Calculated properties

cesium indium arsenide CsInAs [C2/m] by r2SCAN => frequency of the lowest Γ-point optical mode (negative values denote imaginary frequencies) 47.33 cm-1
Sb3Ga2N4As [R3m], on the lattice of In3Ga2N4As by r2SCAN (remark: without LO-TO splitting) => highest optical phonon frequency at Γ 596 cm-1
rubidium chromium sulfide RbCrS2 [R3m], +2% biaxial strain in (10-10), no Poisson relaxation by HSE06 (remark: without LO-TO splitting) => highest optical phonon frequency at Γ 337 cm-1
Mg2Ge2BiSb3 [C2] by r2SCAN => V/N 32.1 Å^3/atom
PaN (110)/CrN (100) interface by r2SCAN+rVV10 (remark: this method failed a lab check: work of separation) => work of separation W_sep 2.71 J/m^2
Pd-Pt-Zn compound Pd3Pt4Zn [C2/m] by r2SCAN => density of states at the Fermi level with spin-orbit coupling 1.15 per eV per atom
barium zincate (BaZnO2) [R-3m] by LDA => ΔEf -2.17 eV atom⁻¹
potassium copper manganese bromide KCuMn2Br8 [P-3] by r2SCAN+U+rVV10 => on-site magnetic moment m_Cu -0.59 μ_B, on-site magnetic moment m_Mn 4.29 μ_B
LiMn3(HSeO3)6(SeO3)2 [R-3] by r2SCAN+U => Curie temperature (Tc) 31 K, magnetic transition temperature (MFA) 42 K, TCW 42 K, magnon energy bandwidth 8.2 meV, spin stiffness D 29 meV Å², exchange stiffness constant Aex 0.26 pJ/m
strontium aluminum telluride SrAl2Te4 [P4/nbm] by r2SCAN+rVV10 => per-atom electron population of the occupied Al(3p) states 1.8, per-atom electron population of the occupied Te(5s) states 1.7, Te 5s-band center vs. VBM (occupied states) -10.39 eV, per-atom electron population of the occupied Te(5p) states 4.6, Te 5p-band center vs. VBM (occupied states) -1.85 eV
cobalt nickel germanide CoNi2Ge4 [R-3m], lattice parameters set to PdNi2Ge4 values by r2SCAN => mean nearest-neighbor separation 2.430 Å, avg. NN distance at the Co site (8 neighbors) 2.465 Å
Th5GeSb4 [I4/m] by r2SCAN+rVV10 => 6d-projected local density of states at the Fermi level per eV per thorium atom 0.76, 5f-projected local density of states at the Fermi level per eV per thorium atom 0.37, 4s-projected local density of states at the Fermi level per eV per germanium atom 0.006, 4p-projected local density of states at the Fermi level per eV per germanium atom 0.12, 5s-projected local density of states at the Fermi level per eV per antimony atom 0.006, 5p-projected local density of states at the Fermi level per eV per antimony atom 0.11
Si5C [P3m1], under an applied pressure of 6 GPa by HSEsol => DOS within ~0.2 eV of EF 0.065 states/eV per atom
ScTi3V4Mo4B8C4 [Cmmm] by r2SCAN => crystallographic density Dx 6.21 g/cm3, cohesive energy (E_coh) 6.56 eV atom⁻¹, DOS at the Fermi level 0.465 per eV per atom
Ce-Fe-Al compound CeFe2Al10 [Cmcm], (111) surface plane, half a plane of Fe termination above Al by r2SCAN => specific surface energy 1.58 J/m^2
platinum bismuth antimonide Pt2Bi3Sb [P21] by optB86b-vdW => calculated band gap 0.00 eV
cesium promethium titanium selenide CsPmTiSe4 [P21/m] by r2SCAN+rVV10 (remark: 4f levels left out) => distance to the convex hull 17 meV atom⁻¹, crystallographic density Dx 4.80 g/cm3
MgSb2O4 [P42/mbc] by HSE06 => calculated band gap 3.42 eV
Sc5NbGa6 [C2/m] by r2SCAN => bulk modulus K 91 GPa
Ca-Ni-Ga compound Ca3Ni2Ga2 [Pbcm] by r2SCAN => average Ca Bader charge 1.30 e, average Ni Bader charge -0.97 e, average Ga Bader charge -0.98 e
defect spinel Zn2Ti3O8, point defect V_O, Wyckoff 24e, fractional coordinates (0.11, 0.14, 0.39), defect formation energy minimized over allowed chemical potentials by r2SCAN with HSE06 band edges (remark: further charges may be stable) => charge-state +2 formation energy (EF at the VB maximum) -4.83 eV, charge-state +1 formation energy (EF at the VB maximum) -1.20 eV, charge-state 0 formation energy (EF at the VB maximum) 2.09 eV
Yb-Ga compound YbGa5 [I4/mmm] by r2SCAN+SOC (remark: The undoped crystal's own electrons and holes change the coefficient by 10 μV/K or more up to 10²¹ per cm³ at 300 K, up to 10²¹ at 600 K and up to 10²¹ at 900 K, and the second set's often at heavier doping and lower temperature too. Those values, of which some even have their sign reversed, hang on the overlap, and on giving electrons and holes the same relaxation time. r2SCAN can close a real gap) => intrinsic thermopower at 300 K with a scattering rate proportional to the density of states -33 μV K⁻¹, intrinsic thermopower at 600 K with a scattering rate proportional to the density of states -48 μV K⁻¹, intrinsic thermopower at 900 K with a scattering rate proportional to the density of states -50 μV K⁻¹
Fm-3m TiN(100) on P42/mnm MoO2(001) by r2SCAN+rVV10 => work of separation W_sep 1.89 J/m^2, minimum interfacial distance 1.95 Å, Φ(film) − Φ(substrate) -1.47 eV
francium copper gold sulfide FrCuAu2S2 [C2/m] by r2SCAN+rVV10 => distance to the convex hull 8 meV atom⁻¹, crystallographic density Dx 7.35 g/cm3, ΔHf (incl. SOC) -0.521 eV atom⁻¹